{"compound": "trigonal YScO₃", "space_group": "P3m1", "method": "DFT-PBE", "unit-cell volume [Å³]": 62.76, "number of formula units Z": 1, "volume per atom [Å³]": 12.55}
{"compound": "monoclinic W₃O₅", "space_group": "C2/m", "method": "DFT-r2SCAN", "unit-cell volume (Z = 4) [Å³]": 397.1, "volume per atom [Å³]": 12.41}
{"compound": "orthorhombic Ir₃Mo₅", "space_group": "Amm2", "method": "DFT-r2SCAN", "unit-cell volume (Z = 2) [Å³]": 240.0, "volume per atom [Å³]": 15.00}
{"compound": "Cs2Rb2K3NaS4", "space_group": "Fmm2", "method": "DFT-r2SCAN", "unit-cell volume (48 atoms) [Å³]": 1620}
{"compound": "monoclinic ordered SnS₀.₅Te₀.₅", "space_group": "Pm", "method": "DFT-PBE", "unit-cell volume [Å³]": 121.4, "number of atoms in the cell": 4}
{"compound": "PbSc2ZrO6", "space_group": "R32", "method": "PET-OMAD-S (machine-learned potential)", "unit-cell volume (hexagonal axes) [Å³]": 379.3, "number of formula units Z": 3, "volume per atom [Å³]": 12.64}
{"compound": "cubic In₃Rh₄Ni", "space_group": "Im3̄m", "method": "DFT-PBEsol", "unit-cell volume (16 atoms) [Å³]": 243.2, "volume per atom [Å³]": 15.20}
{"compound": "HfTi3Au4", "space_group": "Fmm2", "method": "DFT-PBEsol", "unit-cell volume [Å³]": 543.9, "number of formula units Z": 4}